First-principles data

Q: What does PBE give for the Cu-Pt-Ni compound Cu2PtNi (#65)?
A: The unit-cell volume is 102.4 Å³ and the number of atoms in the cell is 8.

Q: What does LDA give for the V-Cr-Pt compound V3CrPt4 (#139)?
A: The unit cell volume is 213.5 Å³ and the number of formula units Z is 2.

Q: What does PBE give for orthorhombic ZnSnN2 (Pna21)?
A: The volume of the conventional unit cell is 223.0 Å³ and the number of atoms in the cell is 16.

Task: estimate the r2SCAN result for Ba2La6Sb7 (barium lanthanum antimonide) (#225).
Answer: unit-cell volume (60 atoms) 2363 Å³ and volume per atom 39.39 Å³